{"compound": "cubic AlN", "space_group": "F-43m, No. 216", "system": "-0.75% uniaxial strain along [111]", "observed": "unstrained AlN (P63mc): thermal conductivity 180 W/(m K) (ceramic, sintered), thermal conductivity 180 W/(m K) (substrate ceramic)", "method": "PBEsol", "lowest optical phonon frequency at Γ (imaginary shown as negative) [cm^-1]": 654.9, "lattice thermal conductivity at 300 K, averaged over x, y and z [W/m·K]": 291.9, "lattice thermal conductivity perpendicular to the c axis at 300 K [W/m·K]": 289.1, "phonon thermal conductivity along the c-axis at 300 K [W/m·K]": 297.4, "lattice thermal conductivity (κxx + κyy + κzz)/3 at 300 K with one isotope per element [W/m·K]": 292.4}
{"compound": "Mo3Ta4", "space_group": "I4/mmm, No. 139", "method": "PBEsol", "lowest optical phonon frequency at Γ (imaginary shown as negative) [cm^-1]": 53.24}
{"compound": "TiMoWC3", "space_group": "P-6, No. 174", "method": "r2SCAN", "lowest optical phonon frequency at Γ (imaginary shown as negative) [cm^-1]": 154.2}
{"compound": "ZnCa2BaSi2O8", "space_group": "P-3m1, No. 164", "method": "rigid-ion Morse (force field)", "lowest optical phonon frequency at Γ (imaginary shown as negative) [cm^-1]": -174.8}
{"compound": "NiAs-type NbS", "system": "+2% uniaxial strain along [1-100]", "method": "PBEsol", "lowest optical phonon frequency at Γ (imaginary shown as negative) [cm^-1]": 148.7}
{"compound": "Ge3Al5", "space_group": "Cmmm", "method": "PBEsol", "lowest optical phonon frequency at Γ (imaginary shown as negative) [cm^-1]": 25.17}
{"compound": "C3H6NSb", "space_group": "C2/c, No. 15", "system": "at 3 GPa", "method": "rVV10", "lowest optical phonon frequency at Γ (imaginary shown as negative) [cm^-1]": 36.86}
{"compound": "ordered In0.5Ga0.5S0.75Se0.25", "space_group": "P3m1, No. 156", "system": "at 3 GPa", "method": "rVV10", "lowest optical phonon frequency at Γ (imaginary shown as negative) [cm^-1]": 28.32}
{"compound": "PbCa3S4", "space_group": "P4/mmm, No. 123", "method": "LDA", "lowest optical phonon frequency at Γ (imaginary shown as negative) [cm^-1]": 54.21}
{"compound": "Ag2InAu", "space_group": "P4/mmm, No. 123", "method": "N12", "lowest optical phonon frequency at Γ (imaginary shown as negative) [cm^-1]": 73.40}
{"compound": "ordered In0.8Ga0.2P0.2Sb0.8", "space_group": "R3m, No. 160", "method": "PET-OMAD-S (machine-learned potential)", "lowest optical phonon frequency at Γ (imaginary shown as negative) [cm^-1]": 26.52}
{"compound": "AgZrHfMg", "space_group": "P4mm, No. 99", "method": "PET-OMat-S (machine-learned potential)", "lowest optical phonon frequency at Γ (imaginary shown as negative) [cm^-1]": 90.49}
{"compound": "BiHg3ClI2", "space_group": "Pm, No. 6", "system": "on the lattice of Cd3BiClI2", "method": "r2SCAN", "remark": "doubtful", "lowest optical phonon frequency at Γ (imaginary shown as negative) [cm^-1]": -38.78}
{"compound": "SnPb4Te5", "space_group": "R-3m, No. 166", "system": "-2% biaxial strain in the (0001) plane", "method": "MACE-MPA-0 (machine-learned potential)", "lowest optical phonon frequency at Γ (imaginary shown as negative) [cm^-1]": 29.85}
{"compound": "GaTi5Sb2", "space_group": "I4/mcm, No. 140", "method": "PET-OMat-S (machine-learned potential)", "lowest optical phonon frequency at Γ (imaginary shown as negative) [cm^-1]": 78.88}
{"compound": "ordered In0.5Al0.5S", "space_group": "I4/mcm, No. 140", "method": "HSE06", "lowest optical phonon frequency at Γ (imaginary shown as negative) [cm^-1]": 44.55}
{"compound": "Na2AgAuSe2", "space_group": "P-6m2", "system": "on the lattice of Na2AgAuTe2", "method": "r2SCAN", "lowest optical phonon frequency at Γ (imaginary shown as negative) [cm^-1]": -80.54}
{"compound": "CdGaAsTe", "space_group": "R3m", "method": "MACE-MPA-0 (machine-learned potential)", "lowest optical phonon frequency at Γ (imaginary shown as negative) [cm^-1]": 39.66}
{"compound": "La2SH4", "space_group": "R-3m, No. 166", "method": "PBEsol", "lowest optical phonon frequency at Γ (imaginary shown as negative) [cm^-1]": 86.54, "mean clamped-ion dielectric constant": 7.371, "direction-averaged n(0)": 2.715, "linear birefringence (e-ray index minus o-ray index)": -0.101}
{"compound": "CrB-type ZrSi", "method": "r2SCAN", "lowest optical phonon frequency at Γ (imaginary shown as negative) [cm^-1]": 160.2}
{"compound": "AlB3P2Sb2", "space_group": "Cmm2, No. 35", "method": "LDA", "lowest optical phonon frequency at Γ (imaginary shown as negative) [cm^-1]": 106.2}
{"compound": "Sc2NS", "space_group": "R-3m, No. 166", "method": "SevenNet-l3i5 (machine-learned potential)", "lowest optical phonon frequency at Γ (imaginary shown as negative) [cm^-1]": 179.8}
{"compound": "CuBeP", "space_group": "P63mc, No. 186", "method": "SevenNet-l3i5 (machine-learned potential)", "lowest optical phonon frequency at Γ (imaginary shown as negative) [cm^-1]": 20.61}
{"compound": "α-Ti", "space_group": "P63/mmc, No. 194", "system": "+1% uniaxial strain along [11-20]", "method": "MACE-MPA-0 (machine-learned potential)", "lowest optical phonon frequency at Γ (imaginary shown as negative) [cm^-1]": 108.5}
{"compound": "ordered PbGeSe0.5S0.5Te", "space_group": "Pm, No. 6", "method": "r2SCAN", "remark": "doubtful: the cells may differ in a second way, such as a distortion that only some of them made, so their differences needn't come from the stated change", "lowest optical phonon frequency at Γ (imaginary shown as negative) [cm^-1]": 38.51}
{"compound": "BePbPAs", "space_group": "I212121", "method": "PET-OMat-S (machine-learned potential)", "lowest optical phonon frequency at Γ (imaginary shown as negative) [cm^-1]": 65.95}
{"compound": "As2SSe2", "space_group": "R-3m, No. 166", "system": "+1.5% biaxial strain in the (0001) plane", "method": "vdW-DF-cx", "lowest optical phonon frequency at Γ (imaginary shown as negative) [cm^-1]": 62.49}
{"compound": "HgAg2SiS2Se2", "space_group": "Fmm2, No. 42", "method": "PET-MAD-S 1.6+D3(BJ) (machine-learned potential)", "lowest optical phonon frequency at Γ (imaginary shown as negative) [cm^-1]": 11.51}
{"compound": "Ta3In", "space_group": "Pm-3n", "system": "at 6 GPa", "method": "HSEsol+SOC", "remark": "doubtful", "lowest optical phonon frequency at Γ (imaginary shown as negative) [cm^-1]": 18.33}
{"compound": "TaFeIr2", "space_group": "I-4m2", "method": "HSE06", "remark": "not the ground state", "lowest optical phonon frequency at Γ (imaginary shown as negative) [cm^-1]": 108.6}
{"compound": "AcCsTeSe", "space_group": "R3m, No. 160", "system": "-0.5% uniaxial strain along [11-20]", "method": "r2SCAN", "lowest optical phonon frequency at Γ (imaginary shown as negative) [cm^-1]": 45.95, "mean clamped-ion dielectric constant": 4.781, "direction-averaged n(0)": 2.187}
{"compound": "ZnNb2Cl6", "space_group": "C2/m, No. 12", "system": "on the lattice of Nb2CdCl6", "method": "rVV10", "lowest optical phonon frequency at Γ (imaginary shown as negative) [cm^-1]": 62.11}